| Crystal | Symmetry | Method | Result |
|---|---|---|---|
| Fe2Te | Cmcm | r2SCAN+rVV10 | volume of the conventional unit cell (Z = 4) 227.5 Å³; volume per atom 18.96 Å³ |
| Na2LiRhH4 | I4/mmm | r2SCAN | volume of the conventional unit cell (Z = 2) 172.5 Å³ |
| A15 Fe | - | PBEsol | unit cell volume (8 atoms) 87.41 Å³ |
| orthorhombic ScTaO4 | Cmc2_1, orthorhombic | r2SCAN | unit cell volume 304.8 Å³; number of atoms in the cell 24 |